Simulation summary

Ag$_3$Co(CN)$_6$ (silver hexacyanocobaltate(III)) (P$\bar{3}$1m, #162); r²SCAN; cell volume V (Z = 1) 284.5 Å³